Q: What does HSEsol give for orthorhombic K₅NaS₃ (Amm2)?
A: The cell volume V is 498.4 Å³ and the number of atoms in the cell is 18.

Q: What does r2SCAN give for tetragonal Ti₂GaSb₃ (P4̄m2)?
A: The cell volume V (6 atoms) is 121.7 Å³.

Q: What does r2SCAN give for cubic Fe₃Pt (Fm3̄m)?
A: The unit cell volume (Z = 4) is 207.8 Å³.

Q: What does MACE-MPA-0 (machine-learned potential) give for AuInGa4Se8 (F-43m)?
A: The unit cell volume is 1341 Å³ and the number of formula units Z is 4.

Task: estimate the vdW-DF-cx result for monoclinic K₃Nb₂AsSe₁₁ (Cc).
Answer: cell volume 1849 Å³, number of formula units Z 4 and volume per atom 27.19 Å³

Q: What does r2SCAN+rVV10 give for tetragonal In₂Te₃ (I4₁md)?
A: The volume of the unit cell is 809.2 Å³, the number of atoms in the cell is 20 and the volume per atom is 40.46 Å³.

Task: estimate the r2SCAN result for tetragonal Mg₃Pt₅Ge (P4/nmm).
Answer: unit-cell volume 284.8 Å³ and number of atoms in the cell 18

Q: What does r2SCAN give for monoclinic Zr(TeO₃)₂ (P2₁/c)?
A: The volume of the unit cell is 276.5 Å³ and the number of atoms in the cell is 18.

Q: What does r2SCAN+rVV10 give for hexagonal Cs₂AgAuTe₂ (P6̄m2)?
A: The unit cell volume (6 atoms) is 216.8 Å³.

Task: estimate the PET-OMat-S (machine-learned potential) result for monoclinic HfMoSn₂S₈ (C2/m).
Answer: unit cell volume 569.7 Å³, number of atoms in the cell 24 and volume per atom 23.74 Å³

Q: What does PBE give for rhombohedral Ca₂AsI (R3̄m)?
A: The unit cell volume (hexagonal axes, 12 atoms) is 377.2 Å³.

Task: estimate the SevenNet-0 (machine-learned potential) result for monoclinic Sn₂GeSiO₈ (Pm).
Answer: unit-cell volume 128.3 Å³ and number of atoms in the cell 12

Q: What does r2SCAN give for tetragonal CoNi₂AuIn₂ (P4̄m2) (remark: not the ground state)?
A: The unit-cell volume (6 atoms) is 95.06 Å³.

Task: estimate the r2SCAN result for orthorhombic CaZr(PO₄)₂ (Pnma).
Answer: volume of the unit cell (48 atoms) 613.0 Å³

Task: estimate the PET-OMAD-S (machine-learned potential) result for Pd3Au2Sn3 (R-3m).
Answer: unit cell volume (hexagonal axes, 24 atoms) 435.1 Å³

Q: What does r2SCAN+rVV10 give for ZrW2O8 (C2/m)?
A: The unit-cell volume (22 atoms) is 314.2 Å³.